Q: What does r2SCAN+rVV10 give for Li3Sc5Te8 [R-3m]?
A: The volume of the conventional unit cell (hexagonal axes, Z = 3) is 1212 Å³ and the volume per atom is 25.26 Å³.

Task: estimate the r2SCAN+U result for elpasolite Cs₂NaPuCl₆.
Answer: unit-cell volume (Z = 4) 1296 Å³

Q: What does AM05 give for Sc₂GaN₃ [P-3m1]?
A: The unit cell volume (Z = 1) is 63.48 Å³.

Task: estimate the MS1 result for TaMoRh6 [P-6m2].
Answer: unit cell volume 112.7 Å³, number of atoms in the cell 8 and volume per atom 14.09 Å³

Q: What does r2SCAN give for Hf3Zr2Al2Si2 [P21/c]?
A: The unit cell volume (18 atoms) is 341.8 Å³.

Q: What does r2SCAN+U give for Ag3CoPd3O8 [C2/m]?
A: The unit cell volume is 368.7 Å³ and the number of formula units Z is 2.

Q: What does SCAN give for ZrTiTa2N4 [Pmm2]?
A: The cell volume (8 atoms) is 85.11 Å³.

Task: estimate the r2SCAN+rVV10 result for C₇H₈S [P2₁].
Answer: unit cell volume (32 atoms) 325.9 Å³

Task: estimate the PBE result for Sn2SiGeO8 [Immm].
Answer: cell volume 513.4 Å³ and number of atoms in the cell 48

Task: estimate the r2SCAN+rVV10 result for tenorite (copper monoxide).
Answer: unit cell volume 85.20 Å³ and number of atoms in the cell 8

Q: What does PBEsol give for LuPt2In [Fm-3m]?
A: The volume of the conventional unit cell (16 atoms) is 291.7 Å³.

Task: estimate the r2SCAN+rVV10 result for barium iodate (Ba(IO₃)₂) [Cc].
Answer: volume of the unit cell 598.0 Å³ and number of formula units Z 4

Q: What does r2SCAN give for TaCrZn [R-3m]?
A: The unit cell volume (hexagonal axes) is 776.0 Å³ and the number of atoms in the cell is 54.

Task: estimate the HSE06+D3 result for stannite-type copper cadmium tin selenide.
Answer: unit cell volume 378.6 Å³, number of formula units Z 2 and volume per atom 23.66 Å³

Task: estimate the MACE-MPA-0 (machine-learned potential) result for GaBPSb [R3m].
Answer: volume of the conventional unit cell (hexagonal axes, Z = 3) 228.7 Å³

Q: What does HSE06 give for MnBAs₂O₈ [C2]?
A: The conventional cell volume is 314.4 Å³, the number of atoms in the cell is 24 and the volume per atom is 13.10 Å³.

Task: estimate the r2SCAN+rVV10 result for Zr(CO₃)(OH)₂ [P2₁].
Answer: volume of the conventional unit cell 150.3 Å³ and number of formula units Z 2

Q: What does MACE-MPA-0 (machine-learned potential) give for Si2GeSn [R3m]?
A: The cell volume (hexagonal axes) is 293.0 Å³ and the number of formula units Z is 3.

Q: What does PBEsol give for MgGa₂SnN₄ [Pmm2]?
A: The unit cell volume (8 atoms) is 101.2 Å³.

Q: What does MACE-MPA-0 (machine-learned potential) give for Sb₃Te₄ [Cmmm]?
A: The unit-cell volume (14 atoms) is 479.8 Å³ and the volume per atom is 34.27 Å³.

Task: estimate the HSE06 result for MgHg₄Zn₃Se₈ [P3m1].
Answer: unit-cell volume 426.6 Å³ and number of formula units Z 1

Task: estimate the MACE-MPA-0 (machine-learned potential) result for TiNbMoCo [Imm2].
Answer: cell volume (8 atoms) 122.6 Å³

Task: estimate the r2SCAN+rVV10 result for RbLiAu₂S₂ [Cmme].
Answer: unit cell volume 552.5 Å³ and number of formula units Z 4

Q: What does rVV10 give for PoSe2 [C2/m] (remark: doubtful: it relaxed to a cell whose proportions differ from the given one's by over 8%)?
A: The volume of the unit cell is 178.9 Å³ and the number of atoms in the cell is 6.

Q: What does r2SCAN+D3(BJ) give for Ag₂RhI₆ [R-3]?
A: The unit-cell volume (hexagonal axes, Z = 3) is 861.9 Å³.

Q: What does PBE give for HfGe₃Si₂N₈ [Pm]?
A: The unit cell volume (14 atoms) is 177.9 Å³ and the volume per atom is 12.71 Å³.

Q: What does r2SCAN give for TlMgGa₄O₈ [F-43m]?
A: The volume of the unit cell (56 atoms) is 636.7 Å³ and the volume per atom is 11.37 Å³.

Task: estimate the MACE-MPA-0 (machine-learned potential) result for Mn₄AuZn₃ [P4/mmm].
Answer: conventional cell volume (8 atoms) 116.7 Å³

Q: What does r2SCAN+U give for cubic thallium manganese trichloride?
A: The volume of the unit cell (Z = 1) is 127.1 Å³.

Task: estimate the PBEsol+D4 result for MgZn4O5 [R3m].
Answer: unit-cell volume (hexagonal axes) 349.2 Å³, number of atoms in the cell 30 and volume per atom 11.64 Å³

Q: What does PBEsol give for TiWO5 [Pmn21]?
A: The cell volume V is 183.4 Å³ and the number of formula units Z is 2.

Task: estimate the PET-OMat-S (machine-learned potential) result for Cs₄HfZrI₁₂ [R-3m].
Answer: conventional cell volume (hexagonal axes) 2603 Å³, number of formula units Z 3 and volume per atom 48.20 Å³